| Formula | Symmetry | Method | Result |
|---|---|---|---|
| IrV2Ti2 | I4/mmm | r2SCAN | D_calc 8.86 g/cm^3 |
| BeLi2SiS4 | Pc | r2SCAN | D_calc 2.08 g/cm^3; formation energy ΔE_cp relative to the most competing phases -10 meV/atom; E_coh per atom 4.15 eV atom⁻¹ |
| Cu3AuSn2 | P-3m1 | r2SCAN | D_calc 10.48 g/cm^3; nearest-neighbor distance averaged over all atoms 2.707 Å; length of lattice vector a 4.574 Å; cell length c 5.464 Å; Cu-site bond distance averaged over the first neighbor shell 2.905 Å |
| InGeTe3 | P-31m | rev-vdW-DF2 | D_calc 5.93 g/cm^3; formation energy ΔE_cp relative to the most competing phases 12 meV/atom |